Simulation summary

At the r²SCAN+rVV10 level, 71.8SiO2–17.6K2O–10.6MgO glass (mol%) (remark: a learned potential made the glass; the cells have voids; this method failed its lab check; its conductivities tend to be low) shows an AF thermal conductivity at 300 K of 0.638 W/m·K and a thermal diffusivity D at T = 300 K of 0.373 mm²/s. According to r²SCAN+rVV10, amorphous Ge46As11Se31S12 (remark: a learned potential made the glass; this method failed its lab check; its conductivities tend to be low) has an AF thermal conductivity at 300 K of 0.208 W/m·K and a thermal diffusivity D at T = 300 K of 0.137 mm²/s.